Simulation summary

With r²SCAN, we obtain for the yttrium magnesium oxide Y$_2$Mg$_2$O$_5$ in P$\bar{3}$m1 an E$_{form}$ of -3.4 eV/atom.